DFT results

1. Ag2SnSeSTe (Cc): PBEsol bulk modulus 50 GPa
2. NbSeSH (R3m), superlattice period 1 + 1: rev-vdW-DF2 bulk modulus 59 GPa